According to OFR2, trigonal Ga2NbZr3C2 (space group P-3m1, trigonal) (P-3m1 atomic arrangement with 17% mixed pairs) (remark: doubtful: it includes the strain energy of another functional's geometry) has a ΔE vs. P3m1 order of -0.189 meV/atom.